First-principles data

## trigonal Sc3C2 (P-3m1)
MACE-MPA-0 (machine-learned potential) results
cell volume: 79.46 Å³
number of atoms in the cell: 5

## triclinic InGa3AlBP6 (P1)
MACE-MPA-0 (machine-learned potential) results
cell volume: 240.0 Å³
number of formula units Z: 1

## CdHg4Se2Te3 (C2/m)
PET-MAD-S 1.6 (machine-learned potential) results
cell volume: 532.9 Å³
number of formula units Z: 2
volume per atom: 26.65 Å³

## monoclinic TaB4 (C2/m)
r2SCAN meta-GGA results
cell volume: 82.20 Å³
number of formula units Z: 2

## rock-salt RbF
PBE+D3(BJ) results
cell volume (8 atoms): 184.3 Å³

## monoclinic Mg2Si2SbP3 (C2)
r2SCAN meta-GGA results
cell volume: 365.4 Å³
number of formula units Z: 2
volume per atom: 22.84 Å³

## Y2IrGa (P21/m)
r2SCAN meta-GGA results
cell volume (8 atoms): 180.2 Å³

## tetragonal ThCuAsO (P4/nmm)
r2SCAN meta-GGA results
cell volume: 132.9 Å³
number of atoms in the cell: 8

## monoclinic Nb2TeSeS2 (Pm)
rVV10 results
cell volume: 269.9 Å³
number of formula units Z: 2

## Ru2CoAl3 (P4/mmm)
HSE12 results
cell volume: 74.82 Å³
number of formula units Z: 1

## Mn3PtAs (P-4m2)
DFT (PBEsol) results
cell volume (Z = 1): 87.90 Å³

## trigonal MgHgMo2N4 (P-3m1)
r2SCAN meta-GGA results
cell volume (8 atoms): 93.99 Å³